When hexagonal Hf3RhAu2Al3 (P-62m, hexagonal) is calculated with DFT-r2SCAN, the formation energy is -0.8 eV per atom.

When DyTiO3Cl (C2/m) is calculated with DFT-r2SCAN, the formation energy is -3.4 eV per atom.

We ran DFT-r2SCAN on orthorhombic LiBa2AlSi2 (Ibam, orthorhombic) and found that its formation energy is -0.5 eV per atom.

When tetragonal YFe2Ge2 (I4/mmm, tetragonal) is calculated with DFT-r2SCAN, the formation energy is -0.5 eV per atom.

We ran r2SCAN+D3(BJ)-ATM on tetragonal Hf8Pt (I4/mmm, tetragonal) and found that its formation energy is -0.1 eV per atom.

We ran PET-MAD-S 1.6 (machine-learned potential) on rhombohedral CdSn2As2 (R-3m, rhombohedral) and found that its formation energy is -0.1 eV per atom.

When cubic MgNiPdAl (F-43m, cubic) is calculated with DFT-r2SCAN, the formation energy is -0.6 eV per atom.

When tetragonal RuCd8In15Ge8As32 (I-4, tetragonal) is calculated with r2SCAN+rVV10, the formation energy is -0.2 eV per atom.

We ran DFT-r2SCAN on tetragonal Y2Sn3Sb (I4_1/amd, tetragonal) and found that its formation energy is -0.7 eV per atom.

When triclinic Au2CdZn3AlGaS8 (P1, triclinic) is calculated with DFT-PBEsol, the formation energy is -0.6 eV per atom.

We ran PET-MAD-S 1.6 (machine-learned potential) on tetragonal RbLiBr2 (P4/nmm, tetragonal) and found that its formation energy is -2.0 eV per atom.

We ran TM on tetragonal Nb6InSn (P-4m2, tetragonal) (2 + 2 superlattice) (remark: doubtful: it includes the strain energy of another functional's geometry) and found that its formation energy is -0.2 eV per atom.